Calculated properties

- Si<sub>2</sub>CGe [No. 156], (0001) plane strained biaxially by -0.5%: DFT (LDA) electronic DOS in a window of about ±0.4 eV centered on the Fermi energy 0.201 states/eV per atom
- YTl [No. 166]: optB88-vdW electronic DOS in a window of about ±0.4 eV centered on the Fermi energy 0.715 states/eV per atom
- MnFe<sub>2</sub>Ni<sub>9</sub> [No. 123]: DFT-PBE electronic DOS in a window of about ±0.4 eV centered on the Fermi energy 0.827 states/eV per atom, spin polarisation near the Fermi level -36.02 %, largest on-site spin moment 3.248 Bohr magnetons
- ZrTaB<sub>2</sub> [No. 166]: DFT-r2SCAN electronic DOS in a window of about ±0.4 eV centered on the Fermi energy 0.325 states/eV per atom
- ZrTa<sub>2</sub>B<sub>6</sub> [No. 166]: DFT-PBE electronic DOS in a window of about ±0.4 eV centered on the Fermi energy 0.256 states/eV per atom, Hill-averaged shear modulus G<sub>H</sub> 215.0 GPa, VRH Young's modulus 514.5 GPa, highest Gamma-point phonon wavenumber of the calculated cell 786.0 1/cm, Hill-averaged Poisson ratio 0.197, aggregate compressional wave velocity V<sub>P</sub> 7.529 km s⁻¹
- NbNiSi [No. 216]: r²SCAN+rVV10 (remark: doubtful) electronic DOS in a window of about ±0.4 eV centered on the Fermi energy 0.786 states/eV per atom
- RuIr [No. 123]: DFT-PBEsol electronic DOS in a window of about ±0.4 eV centered on the Fermi energy 0.911 states/eV per atom, Hill-averaged shear modulus G<sub>H</sub> 249.1 GPa, VRH Young's modulus 611.0 GPa, highest Gamma-point phonon wavenumber of the calculated cell 188.0 1/cm, enthalpy of mixing ΔH<sub>mix</sub> with respect to pure Fm-3m iridium and Fm-3m ruthenium -91.50 meV per atom, Hill-averaged Poisson ratio 0.227
- Ta<sub>4</sub>FeS<sub>8</sub> [No. 216]: WC electronic DOS in a window of about ±0.4 eV centered on the Fermi energy 0.609 states/eV per atom, spin polarisation near the Fermi level -51.38 %, largest on-site spin moment 3.336 Bohr magnetons
- Mg3CdAg4 [Im-3m]: DFT-PBEsol electronic DOS in a window of about ±0.4 eV centered on the Fermi energy 0.268 states/eV per atom, Hill-averaged shear modulus G<sub>H</sub> 29.48 GPa, VRH Young's modulus 78.70 GPa, highest Gamma-point phonon wavenumber of the calculated cell 253.4 1/cm, mixing energy relative to MgAg and CdAg in the Pm-3m structure -6.564 meV per atom, Hill-averaged Poisson ratio 0.335
- W6AlSiC4 [P-6m2]: DFT-PBEsol electronic DOS in a window of about ±0.4 eV centered on the Fermi energy 0.611 states/eV per atom
- A15 Zr<sub>3</sub>Au [No. 223], substitutional nickel on the gold site, 1-in-8 replacement: DFT-PBEsol electronic DOS in a window of about ±0.4 eV centered on the Fermi energy 1.001 states/eV per atom
- tungsten: DFT-r2SCAN electronic DOS in a window of about ±0.4 eV centered on the Fermi energy 0.424 states/eV per atom
- B2 ruthenium monosilicide: DFT-PBEsol electronic DOS in a window of about ±0.4 eV centered on the Fermi energy 0.141 states/eV per atom, polarization-averaged intraband plasma energy 5.716 eV, direction-averaged resistivity scaling figure of merit (ρ<sub>0λ</sub>) 17.29 10⁻¹⁶ Ω m²
- ordered Hf<sub>0.25</sub>Ti<sub>0.75</sub>B<sub>2</sub> [No. 191]: MS2 electronic DOS in a window of about ±0.4 eV centered on the Fermi energy 0.128 states/eV per atom
- ordered Mg<sub>0.25</sub>Zn<sub>0.75</sub> [No. 194]: LAK electronic DOS in a window of about ±0.4 eV centered on the Fermi energy 0.219 states/eV per atom
- Ti [Fm-3m]: DFT-PBEsol electronic DOS in a window of about ±0.4 eV centered on the Fermi energy 1.609 states/eV per atom, highest Gamma-point phonon wavenumber of the calculated cell 235.4 1/cm
- TiNbC<sub>2</sub> [No. 123], superlattice, 1/1 stacking: DFT-PBEsol electronic DOS in a window of about ±0.4 eV centered on the Fermi energy 0.313 states/eV per atom, polarization-averaged intraband plasma energy 5.932 eV, free-carrier plasma energy in the ab plane 5.885 eV, ħω_p,c 6.025 eV, direction-averaged resistivity scaling figure of merit (ρ<sub>0λ</sub>) 9.616 10⁻¹⁶ Ω m², ρλ figure of merit for basal-plane transport 9.689 10⁻¹⁶ Ω m²
- Na<sub>5</sub>Mg [No. 189]: DFT-PBEsol electronic DOS in a window of about ±0.4 eV centered on the Fermi energy 0.469 states/eV per atom, Hill-averaged shear modulus G<sub>H</sub> 4.65 GPa, VRH Young's modulus 12.17 GPa, highest Gamma-point phonon wavenumber of the calculated cell 144.1 1/cm, enthalpy of mixing ΔH<sub>mix</sub> with respect to pure P63/mmc sodium and P63/mmc magnesium 61.12 meV per atom, Hill-averaged Poisson ratio 0.310
- ordered BaSi<sub>0.5</sub>Ge<sub>1.5</sub> [No. 44]: optB88-vdW electronic DOS in a window of about ±0.4 eV centered on the Fermi energy 0.362 states/eV per atom
- Mg<sub>4</sub>NiAg<sub>3</sub>Sb<sub>4</sub> [No. 215]: DFT (LDA) electronic DOS in a window of about ±0.4 eV centered on the Fermi energy 0.229 states/eV per atom
- MgPbS<sub>2</sub> [No. 123]: DFT (LDA) electronic DOS in a window of about ±0.4 eV centered on the Fermi energy 0.041 states/eV per atom
- rhodium diselenide [No. 205], at the lattice parameters of CoSe<sub>2</sub>: DFT-PBEsol electronic DOS in a window of about ±0.4 eV centered on the Fermi energy 0.632 states/eV per atom
- CsHg<sub>2</sub> [No. 227]: DFT-PBE (remark: doubtful) electronic DOS in a window of about ±0.4 eV centered on the Fermi energy 0.732 states/eV per atom
- HfMoAs<sub>2</sub> [No. 44], substitutional antimony on the arsenic site (next to 2 Hf and 4 Mo), 1-in-18 replacement: DFT-r2SCAN (remark: doubtful: the average over energy may be far from the value at the Fermi level itself, and can even change the other way) electronic DOS in a window of about ±0.4 eV centered on the Fermi energy 0.238 states/eV per atom
- MgCuZn [Imma]: DFT-PBE electronic DOS in a window of about ±0.4 eV centered on the Fermi energy 0.255 states/eV per atom
- ScGeSbTeSe<sub>3</sub> [No. 6]: rev-vdW-DF2 (remark: doubtful) electronic DOS in a window of about ±0.4 eV centered on the Fermi energy 0.115 states/eV per atom
- cubic Laves phase YIr<sub>2</sub>, neutral interstitial hydrogen, 24-atom supercell: DFT-PBE (remark: doubtful: the average over energy may be far from the value at the Fermi level itself, and can even change the other way) electronic DOS in a window of about ±0.4 eV centered on the Fermi energy 0.691 states/eV per atom
- alpha-calcium: PW91 electronic DOS in a window of about ±0.4 eV centered on the Fermi energy 1.133 states/eV per atom
- ordered NiSe<sub>0.5</sub>S<sub>0.5</sub> [No. 160], superlattice, 2/2 stacking: DFT-PBEsol electronic DOS in a window of about ±0.4 eV centered on the Fermi energy 0.539 states/eV per atom
- DyRuSi [No. 62], at the lattice parameters of DyCoSi: DFT-PBE electronic DOS in a window of about ±0.4 eV centered on the Fermi energy 1.816 states/eV per atom, spin polarisation near the Fermi level -64.79 %, largest on-site spin moment 4.810 Bohr magnetons
- ordered Zr<sub>0.5</sub>Ti<sub>0.5</sub>C [No. 123]: DFT-PBE electronic DOS in a window of about ±0.4 eV centered on the Fermi energy 0.169 states/eV per atom, mixing energy relative to ZrC and TiC in the Fm-3m structure 94.63 meV per atom
- Na<sub>4</sub>CrPtF<sub>12</sub> [No. 166]: DFT-r2SCAN (remark: doubtful) electronic DOS in a window of about ±0.4 eV centered on the Fermi energy 0.246 states/eV per atom, spin polarisation near the Fermi level 82.72 %